{"formula": "Nb3SCl7", "sg": "P3m1", "xc": "r²SCAN+rVV10", "volume of the conventional unit cell (Z = 1) [Å³]": 243.0, "volume per atom [Å³]": 22.09}